hexagonal Li2O2 (P63/mmc, no. 194)
functional: r2SCAN meta-GGA
frequency of the most intense IR-active phonon: 525 cm-1
integrated IR intensity (strongest peak): 466 km/mol
summed IR intensity ΣI_IR: 1300 km/mol
wavenumber of the highest-lying longitudinal polar phonon: 705 cm-1